Calculated properties

Compound  Symmetry  System  Method  Remark  Result
tetragonal La2Pt4ZnAs3  P-4m2  -  r²SCAN  -  energy of formation -1.01 eV per atom
chalcopyrite LiInSe2  I-42d  -  r2SCAN+rVV10  -  nearest neighbours (Li–Se) 2.53 Å; nearest neighbours (In–Se) 2.59 Å
Ba8Pt3Cu  R-3m  -  r2SCAN+rVV10  -  mean Bader basin volume (Ba) 45.9 Å³; mean Bader basin volume (Pt) 43.8 Å³; mean Bader basin volume (Cu) 41.5 Å³
RhPt2Zn5  I4/mmm  -  r²SCAN  -  reflectance (450 nm) 42 %; reflectance (550 nm) 57 %; reflectance (633 nm) 60 %; reflectance (650 nm) 61 %
amorphous TiO2  -  N on O's site, mean over sites  r²SCAN  the same calculation in HSE06 failed its lab check; a learned potential made the glass  transition level above valence band (+1/0) 1.94 eV; transition level above valence band (0/-1) 1.21 eV; transition level above valence band (+1/-1) 1.57 eV
AgAuIn2  Amm2  -  r²SCAN  -  energy of formation -0.14 eV per atom
WO2Cl2  Cc  sheet, 1 layer  MGGAC  -  surface ionization energy 8.78 eV
tetragonal LaPt3As  I4mm  -  r²SCAN  -  reflectance (450 nm) 45 %; reflectance (550 nm) 48 %; reflectance (633 nm) 41 %; reflectance (650 nm) 46 %